r2SCAN meta-GGA gives Zr4Ni4Pb3Bi (I-42m) a unit-cell volume (Z = 2) of 477.6 Å³ and a volume per atom of 19.90 Å³.

r2SCAN meta-GGA gives Na2TaNbO4 (P-3m1) a unit-cell volume (16 atoms) of 173.8 Å³.

MACE-MPA-0 (machine-learned potential) predicts that K₂Hf₂O₅ (C2/m) has a unit-cell volume of 336.4 Å³ and a number of formula units Z of 2.

r2SCAN meta-GGA predicts that Ce₂Co₂Si₃Ge₃ (C2) has a unit-cell volume of 336.9 Å³ and a number of formula units Z of 2.

r²SCAN+U gives KSrFeAmO₆ (F4̄3m) a unit-cell volume of 533.6 Å³ and a number of atoms in the cell of 40.

r2SCAN meta-GGA predicts that Y₃ZnGa₂ (P3̄m1) has a unit-cell volume of 271.3 Å³, a number of formula units Z of 2 and a volume per atom of 22.61 Å³.

r2SCAN meta-GGA predicts that TaVCo (Ima2) has a unit-cell volume (Z = 4) of 166.9 Å³.

r²SCAN+rVV10 gives ScOCl (R3̄m) a unit-cell volume (hexagonal axes) of 291.8 Å³ and a number of atoms in the cell of 18.

TM predicts that FrKAlAgCl₆ (F4̄3m) has a unit-cell volume of 1023 Å³ and a number of atoms in the cell of 40.

OFR2 gives RuS₂ (P4₂/mnm) a unit-cell volume of 102.9 Å³, a number of atoms in the cell of 6 and a volume per atom of 17.16 Å³.

DFT (PBEsol) predicts that MgZr₂Al (I4/mmm) has a unit-cell volume of 159.1 Å³ and a number of atoms in the cell of 8.

r2SCAN meta-GGA gives CsBeAlP₂ (I4̄m2) a unit-cell volume (Z = 2) of 226.3 Å³.

r2SCAN meta-GGA gives LaFe4Si2 (P4/nmm) a unit-cell volume of 213.9 Å³ and a number of formula units Z of 2.

SOGGA11 gives ordered Ge₀.₈Sn₀.₂S₀.₂Se₀.₈ (R3m) a unit-cell volume (hexagonal axes) of 635.9 Å³ and a number of atoms in the cell of 30.

r²SCAN-L predicts that WBO₄ (I4̄) has a unit-cell volume (Z = 2) of 187.3 Å³.

DFT (PBE) gives Ta3CN2 (Amm2) a unit-cell volume of 141.0 Å³ and a number of atoms in the cell of 12.